DFT (r2SCAN) predicts that Fe5Ni2 [I4/mmm, #139] has a unit cell volume (14 atoms) of 160.4 Å³ and a volume per atom of 11.46 Å³.
DFT (r2SCAN) predicts that hexagonal diplatinum silicide has a unit cell volume of 131.0 Å³ and a number of atoms in the cell of 9.
DFT (r2SCAN) gives BaMnBiSb [Imm2] a unit cell volume (16 atoms) of 515.2 Å³ and a volume per atom of 32.20 Å³.
DFT (r2SCAN) gives Ti2GaN [R-3m, #166] a unit cell volume (hexagonal axes, 12 atoms) of 155.1 Å³.
AM05 predicts that B2 MnAu has a unit-cell volume of 30.91 Å³ and a number of formula units Z of 1.
DFT-PBE predicts that Ti3Nb5 [Im-3m, #229] has a cell volume V (16 atoms) of 282.4 Å³ and a volume per atom of 17.65 Å³.
hybrid DFT (HSE06) gives Ag2TaNbO6 [R3, #146] a unit-cell volume (hexagonal axes) of 366.3 Å³, a number of atoms in the cell of 30 and a volume per atom of 12.21 Å³.
hybrid DFT (HSE06) gives Cd2HgMgSSe3 [Pm, #6] a volume of the unit cell (8 atoms) of 220.0 Å³ and a volume per atom of 27.50 Å³.
MACE-MPA-0 (machine-learned potential) predicts that Ga4N2AsSb [P3m1, #156] has a unit-cell volume (8 atoms) of 145.7 Å³.
DFT-PBEsol gives In7GaAs4Sb4 [Pm, #6] a volume of the unit cell of 490.2 Å³ and a number of atoms in the cell of 16.
DFT (r2SCAN) predicts that Ba2YAg5Se6 [C2/m, #12] has a cell volume (28 atoms) of 723.8 Å³ and a volume per atom of 25.85 Å³.
DFT-PBE gives Lu2RhAl2 [Immm, #71] a cell volume V (Z = 2) of 203.8 Å³ and a volume per atom of 20.38 Å³.
HSE06+D3 predicts that C7H8N4Te [P21, #4] has a cell volume (Z = 2) of 447.7 Å³ and a volume per atom of 11.19 Å³.
r²SCAN+rVV10 predicts that SnTe2 (tin ditelluride) [P-3m1, #164] has a conventional cell volume (Z = 1) of 96.84 Å³.
WC predicts that Mg2SnO4 [C2/m] has a cell volume of 178.8 Å³ and a number of atoms in the cell of 14.
DFT (LDA) predicts that Sn3GeO4 [Cm] has a volume of the unit cell of 256.2 Å³, a number of atoms in the cell of 16 and a volume per atom of 16.01 Å³.
DFT (r2SCAN) predicts that Ba3MoS6 [P63/mmc, #194] has a unit cell volume (Z = 2) of 610.8 Å³ and a volume per atom of 30.54 Å³.
DFT (r2SCAN) predicts that Hf2N2O [P21/m, #11] has a cell volume of 123.1 Å³ and a number of atoms in the cell of 10.
MACE-MPA-0 (machine-learned potential) gives Sr2Pb2SiGe [Pmn21, #31] a cell volume (12 atoms) of 351.5 Å³ and a volume per atom of 29.29 Å³.
r²SCAN+U+rVV10 gives VMoO5 (vanadyl molybdate) [P4/n, #85] a volume of the unit cell (Z = 2) of 177.2 Å³.
MACE-MPA-0 (machine-learned potential) gives Al4HfTaC5 [R3m, #160] a unit cell volume (hexagonal axes) of 384.0 Å³, a number of formula units Z of 3 and a volume per atom of 11.64 Å³.
CHGNet 0.3.0+D3(BJ) (machine-learned potential) predicts that hexagonal close-packed argon has a cell volume V (2 atoms) of 81.00 Å³.
DFT (r2SCAN) gives Zr2Sb [I4/mmm, #139] a conventional cell volume of 272.1 Å³ and a number of atoms in the cell of 12.
r²SCAN+rVV10 gives CuTiS2 [Fdd2, #43] a cell volume of 3110 Å³ and a number of formula units Z of 48.
PET-MAD-S 1.6+D3(BJ) (machine-learned potential) predicts that BaV2F12 [P1, #1] has a unit cell volume (Z = 1) of 212.8 Å³ and a volume per atom of 14.19 Å³.
hybrid DFT (HSE06) predicts that La2ZnSi [Pmc21, #26] has a cell volume V (Z = 2) of 215.8 Å³.
PET-OMAD-S (machine-learned potential) predicts that MoRu6Al5 [Immm] has a cell volume V of 320.9 Å³ and a number of formula units Z of 2.
DFT (r2SCAN) predicts that Sc2Ni2Al [P4/mbm, #127] has a volume of the unit cell (Z = 2) of 159.6 Å³ and a volume per atom of 15.96 Å³.
DFT (r2SCAN) gives WO3 (tungsten trioxide) [P-421m, #113] a unit cell volume (Z = 4) of 223.1 Å³.
EAM (force field) gives TiTaW [P3m1] a cell volume (Z = 1) of 51.78 Å³ and a volume per atom of 17.26 Å³.
r²SCAN+rVV10 gives HoAu3Ga7 [R-3c, #167] a conventional cell volume (hexagonal axes, Z = 6) of 1177 Å³.
r²SCAN+rVV10 predicts that TaNiSe3 [P21/m, #11] has a volume of the unit cell (Z = 2) of 214.8 Å³.